{"compound": "IrPTe", "space_group": "Pbca", "method": "HSE06+D3", "formation energy from the elements [eV atom⁻¹]": -0.72}
{"compound": "α-krypton difluoride", "system": "at 4 GPa", "method": "SevenNet-0+D3(BJ) (machine-learned potential)", "lowest zone-centre optic mode frequency (negative when imaginary) [cm^-1]": 64.42}
{"compound": "Sr₂LaIrO₆", "space_group": "P2₁/c", "method": "DFT (r2SCAN)", "density of states at the Fermi level with spin-orbit coupling [per eV per atom]": 0.19}
{"compound": "Hf₄AgAuN₂", "space_group": "Amm2", "method": "DFT (r2SCAN)", "volume-normalized absorption cross section of a small nanosphere in water (400–700 nm) [μm²/μm³]": 17, "volume-normalized absorption cross section of a small nanosphere in water (700–1350 nm) [μm²/μm³]": 4.6}
{"compound": "Ra₄Te₃Se", "space_group": "Cmmm", "method": "hybrid DFT (HSE06)", "theoretical band gap [eV]": 2.58}
{"compound": "Zr2MoCu", "space_group": "Fm-3m", "method": "PET-OMAD-S (machine-learned potential)", "longitudinal wave velocity of the polycrystalline aggregate [km/s]": 5.029, "polycrystalline shear wave velocity [km/s]": 2.453, "ΘD (elastic) [K]": 317.1}
{"compound": "CH₄N₂Se", "space_group": "P4/nmm", "system": "at 1 GPa", "method": "GW (G0W0@r2SCAN)", "theoretical band gap [eV]": 6.41}
{"compound": "RbOsOCl₄", "space_group": "C2/m", "method": "r2SCAN+rVV10", "occupation n_4p per Rb atom": 6.0, "normalized first moment of the occupied Rb 4p projected density of states about the VBM [eV]": -9.77, "occupation n_5d per Os atom": 5.6, "normalized first moment of the occupied Os 5d projected density of states about the VBM [eV]": -4.18, "occupation n_2p per O atom": 4.7, "normalized first moment of the occupied O 2p projected density of states about the VBM [eV]": -4.59}